Simulation summary

orthorhombic perovskite barium cerate (space group Pnma) / r2SCAN shifted to the HSE06 gap / refractive index at long wavelengths: 2.06 / electronic permittivity: 4.24 / refractive index at 589 nm: 2.12 / birefringence at long wavelengths: 0.019 / birefringence at 589 nm: 0.020 / Abbe number: 25
tetragonal ScGeTaO$_{6}$ (space group P4$_{2}$nm) / DFT (r2SCAN) / rms displacement along one axis at 0 K (Sc): 0.041 Å / rms displacement along one axis at 0 K (Ge): 0.033 Å / rms displacement along one axis at 0 K (Ta): 0.027 Å / rms displacement along one axis at 0 K (O): 0.052 Å
monoclinic Na$_{2}$LiBiMg$_{2}$O$_{6}$ (space group C2/m) / r2SCAN shifted to the HSE06 gap / refractive index at long wavelengths: 1.85 / electronic permittivity: 3.42 / refractive index at 589 nm: 1.90 / birefringence at long wavelengths: 0.087 / birefringence at 589 nm: 0.100 / Abbe number: 22
X2-yttrium orthosilicate (space group C2/c), native Si interstitial ($\mathrm{Si_{i}}$), under the most favorable growth conditions for the defect / r2SCAN with HSE06 band edges / formation energy with Fermi level at valence band top (charge -2): 14.93 eV
TiNiAu2 (space group Pmmn) / DFT (r2SCAN) / elastic constant (C11): 275 GPa / elastic constant (C12): 131 GPa / elastic constant (C13): 122 GPa / elastic constant (C22): 282 GPa / elastic constant (C23): 134 GPa / elastic constant (C33): 249 GPa
RbPuSe4 (space group P4/nbm) / r2SCAN+rVV10 / electron density of states mass: 9.6 m_e / effective density of conduction states at 300 K: 7.5e+20 per cm³ / distance to the next conduction band of its spin: 0.00 eV / hole mass: 8.3 m_e / hole density of states mass: 9.9 m_e / effective density of valence states at 300 K: 7.9e+20 per cm³
hexagonal Bi$_{2}$Si$_{3}$O$_{9}$ (space group P6$_{3}$/m) / DFT (r2SCAN) / bulk over shear modulus: 1.26 / longitudinal sound speed: 4.64 km/s / transverse sound speed: 2.88 km/s / mean sound speed: 3.17 km/s / Debye temperature: 394 K / minimum lattice thermal conductivity: 1.0 W/(m K)
triclinic MgFeV(P$_{2}$O$_{7}$)$_{2}$ (space group P1) / r2SCAN+U / elastic constant (C24): 15.2 GPa / elastic constant (C25): 5.3 GPa / elastic constant (C26): 1.0 GPa / elastic constant (C34): 9.7 GPa / elastic constant (C35): 10.4 GPa / elastic constant (C36): 11.4 GPa
monoclinic tin(II) monofluorophosphate (space group P2$_{1}$/c), Sb on the Sn site ($\mathrm{Sb_{Sn}}$) / r2SCAN+rVV10 with HSE06 band edges (remark: further charges may be stable) / unpaired electrons (charge +1): 0.00 / unpaired electrons (charge 0): 1 / unpaired electrons (charge -1): 0.00
triclinic C$_{7}$H$_{13}$NO$_{2}$ (space group P$\bar{1}$) / r2SCAN+rVV10 shifted to the HSE06 gap / onset of direct absorption at 1 per μm: 6.89 eV / calculated onset above band gap: 0.23 eV / onset of direct absorption at 10 per μm: 7.70 eV / direct absorption at 589 nm: 0.00 per μm / efficiency of an ideal solar cell 0.5 μm thick by direct absorption: 0.0 %
MnF3 (space group P42/mnm) / r2SCAN+U / largest spin moment within a sphere: 3.30 μB / best other order less best altermagnet: -53 meV per magnetic atom [observed: MnF3 (monoclinic, C2/c): ordered moment = 4 μB (for Mn, neutron diffraction)]
orthorhombic BiSbSe$_{3}$, antisite Bi on the Sb sublattice ($\mathrm{Bi_{Sb}}$), under the most favorable growth conditions for the defect / r2SCAN+rVV10 with HSE06 band edges / formation energy with Fermi level at valence band top (charge +2): 0.07 eV / formation energy with Fermi level at valence band top (charge 0): 0.01 eV
a-In$_{0.6}$Al$_{0.4}$O$_{1.5}$/GaN interface / dielectric-dependent PBE0 (remark: a learned potential made the glass) / calculated insulator gap: 3.900 eV
tetragonal TiTaRhPt (space group I$\bar{4}$m2) / DFT (r2SCAN) / field gradient's asymmetry (Rh): 0.00
tetragonal ScPd$_{4}$Zn$_{5}$ (space group P4/mmm) / DFT (r2SCAN) / states at the Fermi level per eV per atom of its element (Sc 3d): 1.52 / states at the Fermi level per eV per atom of its element (Pd 4d): 0.18 / states at the Fermi level per eV per atom of its element (Zn 3d): 0.009
cubic HfCrRuAl (space group F$\bar{4}$3m) / DFT (r2SCAN) / gap slope with pressure: 8.5 meV/GPa / calculated gap slope with log volume: -1.43 eV / calculated least direct gap slope with log volume: -1.61 eV / log moment slope with log volume: 0.85 / hydrostatic bulk modulus: 169 GPa
orthorhombic LaIr$_{3}$Si$_{2}$ (space group Imma) / DFT (r2SCAN) / bulk modulus: 207 GPa
tetragonal FePtCu$_{2}$ (space group P4mm) / PBEsol+DMFT / largest lasting moment of a d shell in the paramagnet: 2.413 μB / largest instantaneous moment of a d shell: 2.675 μB
tetragonal Mn$_{3}$Rh$_{4}$Si (space group I4/mmm) / DFT (r2SCAN) / field gradient Vzz (Rh): 0.50 ×10²¹ V/m² / field gradient's asymmetry (Rh): 0.91 / field gradient Vzz (Si): 0.16 ×10²¹ V/m² / field gradient's asymmetry (Si): 0.00
trigonal Na$_{2}$ThAs$_{2}$ (space group P$\bar{3}$m1), biaxially strained by +2.4% in the (11$\bar{2}$0) plane, cell otherwise fixed / hybrid DFT (HSE06) / lowest optical phonon at the zone centre (negative if imaginary): 89.76 cm⁻¹
tetragonal TiAl$_{2}$ (space group I4$_{1}$/amd) / DFT (r2SCAN) / product of λ and the phonons' mean square energy in r2SCAN, with any correction for spin-orbit coupling: 168 meV² / logarithmic mean energy of the phonons that couple in r2SCAN, with any correction for spin-orbit coupling: 28.6 meV
orthorhombic hafnium digermanide (space group Fddd) / DFT (r2SCAN) / shear modulus: 88.3 GPa / Young's modulus: 214 GPa / Poisson ratio: 0.21 / density: 10.2 g/cm³ / hydrostatic bulk modulus: 121 GPa / universal anisotropy index: 0.30
orthorhombic K$_{3}$PaTe$_{4}$ (space group Cmmm) / r2SCAN+rVV10 / electron density of states mass: 18 m_e / effective density of conduction states at 300 K: 1.9e+21 per cm³ / distance to the next conduction band: 0.00 eV / hole mass: 1.4 m_e / hole density of states mass: 1.4 m_e / effective density of valence states at 300 K: 4.3e+19 per cm³
monoclinic Rb$_{2}$U$_{2}$NpS$_{6}$ (space group C2/m) / r2SCAN+rVV10 / plasma frequency: 0.34 eV / rms Fermi velocity: 1.12 ×10⁵ m/s / resistivity times mean free path: 588 ×10⁻¹⁶ Ω m² / lowest plasma frequency: 0.05 eV / highest plasma frequency: 0.51 eV / resistivity times mean free path along best axis: 292 ×10⁻¹⁶ Ω m²
monoclinic K$_{2}$SrBr$_{2}$Cl$_{2}$ (space group C2/m) / r2SCAN+rVV10 / electron mass (at 9° from [101]): 0.38 m_e / electron mass (along b): 0.39 m_e / electron mass (at 13° from [10−1]): 0.43 m_e
monoclinic LaSiP$_{3}$ (space group P2$_{1}$/c), S on the P site ($\mathrm{S_{P}}$), reduced coordinates (0.32, 0.71, 0.74), position 4e / hybrid DFT (HSE06) / transition level above valence band (+1/0): 1.25 eV / transition level below conduction band (+1/0): 0.02 eV
a-HfO$_{2}$–ZrO$_{2}$–Al$_{2}$O$_{3}$ (57.8 mol% HfO$_{2}$, 35.3 mol% ZrO$_{2}$, 7 mol% Al$_{2}$O$_{3}$) / r2SCAN+rVV10 (remark: a learned potential made the glass) / electronic dielectric constant: 4.36 / static dielectric constant: 20.5
rhombohedral Cd$_{4}$SeS$_{3}$ (space group R3m), antisite Se on the Cd sublattice ($\mathrm{Se_{Cd}}$), site at 0 0 0.5, multiplicity 3, Wyckoff letter a / hybrid DFT (HSE06) (remark: further charges may be stable) / transition level above valence band (+2/+1): 0.02 eV / transition level below conduction band (+2/+1): 1.69 eV / transition level above valence band (+1/0): 0.35 eV / transition level below conduction band (+1/0): 1.37 eV / transition level above valence band (0/-1): 1.70 eV / transition level below conduction band (0/-1): 0.01 eV
CaLa3C6 (space group R3c) / DFT (r2SCAN) / formation energy: -0.24 eV per atom
orthorhombic SrLaCuTe$_{2}$S (space group Cmcm), mobile electrons / r2SCAN+SOC (remark: The undoped crystal's own electrons and holes change the coefficient by 10 μV/K or more up to 10¹⁸ per cm³ at 900 K, and the second set's often at heavier doping and lower temperature too. Those values hang on the gap, and on giving electrons and holes the same relaxation time. r2SCAN usually makes a gap too narrow. HSE06 gives these bands a gap of 1.07 eV) / Seebeck coefficient at 300 K (doping 1e+18 per cm³): -428 μV/K / Seebeck coefficient at 300 K (doping 1e+19 per cm³): -235 μV/K / Seebeck coefficient at 300 K (doping 1e+20 per cm³): -80 μV/K
tetragonal MgTi$_{3}$Pd$_{12}$ (space group P4/mmm) / DFT (r2SCAN) / permittivity at 633 nm (ε1): -7.2 / permittivity at 633 nm (ε2): 47
Y2In2AlSn3 (space group Pmmm) / DFT (r2SCAN) / calculated band gap with spin-orbit coupling: 0.00 eV